| Formula | Space group | Functional | Result |
|---|---|---|---|
| EuPt4In | No. 216 | r²SCAN | reflectance dip wavelength 740 nm; reflectance at the dip 50 % |
| Ba2Ni(PO4)2 | P21/c | r2SCAN+U | critical temperature for antiferromagnetic order 3.8 K; mean-field critical temperature 6.6 K; Weiss constant θ -7.0 K; bandwidth of the spin-wave dispersion 1.8 meV; fastest spin-wave speed 1.1 km/s; minimum magnon velocity v_min 0.40 km/s |